Calculated properties

tetragonal niobium oxytrichloride (P-421m), temp. 300 K
functional: r2SCAN+rVV10
LTC along the c-axis: 4.7 W/(m·K)